Simulation summary

Calculations on Ti₂NbC (titanium niobium carbide) in C2/m, monoclinic with derived from r²SCAN and from the RPA on formation and cohesion (on r²SCAN's orbitals) yield an excess of the RPA's formation energy over the functional's of 0.045 eV per atom.